Calculated properties

r2SCAN+rVV10 run on monoclinic C2H10MgN8O4 (P21/c) finished: E(VB) − E(VB−1) = 0.00 eV
r2SCAN meta-GGA run on cubic Al2 Ca3 O12 Si3 (Ia-3d) finished: E(VB) − E(VB−1) = 0.00 eV
r2SCAN+rVV10 run on rhombohedral Sb2 Se2 Te1 (R-3m) finished: E(VB) − E(VB−1) = 0.72 eV
r2SCAN+rVV10 run on C6H14N8O4S2 (C2/c) finished: E(VB) − E(VB−1) = 0.00 eV